Simulation summary

DFT (r2SCAN) predicts that InMgYGe2 (P3m1, no. 156) has a worst-axis resistivity scaling figure of merit ρ0 × λ of 134 ×10⁻¹⁶ Ω m².